DFT results

CrMnFe6 (R-3m); r²SCAN with spin–orbit coupling; magnetic anisotropy constant -0.33 MJ/m³; magnetic anisotropy energy -0.025 meV per magnetic atom; spin magnetisation 1.95 T
Fe2MoSi (P4/mmm); r²SCAN with spin–orbit coupling; magnetic anisotropy constant 1.33 MJ/m³; magnetic anisotropy energy 0.21 meV per magnetic atom
Ti6Co5Rh (Immm); r²SCAN with spin–orbit coupling; magnetic anisotropy constant 0.0058 MJ/m³; magnetic anisotropy energy 0.0012 meV per magnetic atom; spin magnetisation 0.37 T
VCo2Ni (P4/mmm); r²SCAN with spin–orbit coupling; magnetic anisotropy constant -0.42 MJ/m³; magnetic anisotropy energy -0.038 meV per magnetic atom; spin magnetisation 0.24 T